GGA-PBEsol run on Hf8Ni6CuAu (Cm) finished: conventional cell volume (32 atoms) = 522.2 Å³, volume per atom = 16.32 Å³
r2SCAN+D3(BJ) run on hexagonal Br3HSi (P63, no. 173) finished: conventional cell volume = 297.4 Å³, number of formula units Z = 2
r²SCAN run on Ra2YNbO6 (Fm-3m) finished: conventional cell volume (Z = 4) = 623.2 Å³
GGA-PBEsol run on monoclinic GaInTe3 (P21/c, no. 14) finished: conventional cell volume = 658.0 Å³, number of formula units Z = 4, volume per atom = 32.90 Å³
GGA-PBEsol run on hexagonal Li8O6Si (P63cm, no. 185) finished: conventional cell volume (Z = 2) = 268.0 Å³
r²SCAN run on monoclinic AlGaTa16 (C2/m, no. 12) finished: conventional cell volume (36 atoms) = 641.6 Å³
LDA run on B2 RhY finished: conventional cell volume = 37.68 Å³, number of formula units Z = 1
GGA-PBEsol run on tetragonal Nb2O10PTa (P-4, no. 81) finished: conventional cell volume (14 atoms) = 176.4 Å³
GGA-PBE run on cubic CaPtSr (F-43m, no. 216) finished: conventional cell volume = 374.0 Å³, number of formula units Z = 4
GGA-PBEsol run on Sc3PTe2 (I4/mmm) finished: conventional cell volume (12 atoms) = 269.3 Å³
r²SCAN run on orthorhombic EuLi2Si (Pmmn, no. 59) finished: conventional cell volume = 173.9 Å³, number of formula units Z = 2, volume per atom = 21.74 Å³
PBE+D3(BJ) run on HfCl4 (P2/c) finished: conventional cell volume (10 atoms) = 272.8 Å³
GGA-PBEsol run on pyrite-type MgSe2 (Pa-3) finished: conventional cell volume (12 atoms) = 265.0 Å³
N12 run on cubic CoGaSn (F-43m, no. 216) finished: conventional cell volume (12 atoms) = 199.3 Å³
r²SCAN run on In4BNP4 (R3m) finished: conventional cell volume (hexagonal axes, Z = 3) = 622.3 Å³
MACE-MPA-0 (machine-learned potential) run on tetragonal Ba2O6SnTa (P4/mmm, no. 123) finished: conventional cell volume (Z = 1) = 150.4 Å³
r²SCAN run on CdZnSn2O6 (R3) finished: conventional cell volume (hexagonal axes) = 364.5 Å³, number of formula units Z = 3
r2SCAN+rVV10+SOC run on tetragonal Al6NbRh4Ta (I4/mmm, no. 139) finished: conventional cell volume = 341.7 Å³, number of atoms in the cell = 24
r²SCAN run on tetragonal HoTe4Tl (P4/nbm, no. 125) finished: conventional cell volume (Z = 2) = 402.5 Å³
SevenNet-l3i5 (machine-learned potential) run on rock-salt ScSe (Fm-3m, no. 225) finished: conventional cell volume = 164.6 Å³, number of formula units Z = 4
r2SCAN+D3(BJ) run on monoclinic As3BiCl4Te4 (Cm, no. 8) finished: conventional cell volume (Z = 2) = 683.0 Å³, volume per atom = 28.46 Å³
LDA run on Ga3AsSb2 (P3m1) finished: conventional cell volume = 155.5 Å³, number of formula units Z = 1
r²SCAN run on triclinic Ag8As3S16Sb5 (P1, no. 1) finished: conventional cell volume (Z = 1) = 704.6 Å³, volume per atom = 22.02 Å³
PET-OMAD-S+D3(BJ) (machine-learned potential) run on rhombohedral In2SeTe (R3m, no. 160) finished: conventional cell volume (hexagonal axes) = 358.6 Å³, number of formula units Z = 3
LDA run on monoclinic As2Sb2SeTe5 (Cm, no. 8) finished: conventional cell volume = 564.3 Å³, number of formula units Z = 2, volume per atom = 28.22 Å³
GGA-PBEsol run on rock-salt InP (Fm-3m, no. 225) finished: conventional cell volume = 162.6 Å³, number of formula units Z = 4
SevenNet-l3i5 (machine-learned potential) run on orthorhombic Al4CoIrPt2 (Cmmm, no. 65) finished: conventional cell volume (16 atoms) = 220.4 Å³
HSE06+D3 run on monoclinic FHInN (P21, no. 4) finished: conventional cell volume = 94.00 Å³, number of atoms in the cell = 8
r²SCAN run on monoclinic Cu3O8P2 (P21/c, no. 14) finished: conventional cell volume (Z = 2) = 288.1 Å³, volume per atom = 11.08 Å³
PET-OMat-S (machine-learned potential) run on AgCu2PS4 (Pmn21) finished: conventional cell volume = 301.2 Å³, number of formula units Z = 2
PET-OMAD-S (machine-learned potential) run on monoclinic S3Sn2Te (C2, no. 5) finished: conventional cell volume (12 atoms) = 360.7 Å³
HSE run on tetragonal H4K2Mg (I4/mmm, no. 139) finished: conventional cell volume (14 atoms) = 219.2 Å³, volume per atom = 15.66 Å³